Q: What does r2SCAN meta-GGA give for Zr<sub>2</sub>Pd<sub>3</sub>Si<sub>4</sub> in Cmce, orthorhombic?
A: The unit cell volume is 558.7 Å³ and the number of atoms in the cell is 36.

Q: What does MEAM (force field) give for hcp elemental silver?
A: The conventional cell volume (2 atoms) is 33.80 Å³.

Task: estimate the r2SCAN meta-GGA result for epsilon-niobium mononitride.
Answer: unit cell volume (8 atoms) 85.68 Å³

Q: What does DFT (PBEsol) give for HfZn3 in Pm-3m?
A: The unit cell volume is 62.78 Å³ and the number of atoms in the cell is 4.